{"formula": "CuScTe2", "sg": "I-42d", "xc": "SevenNet-l3i5 (machine-learned potential)", "volume of the conventional unit cell (16 atoms) [Å³]": 495.5}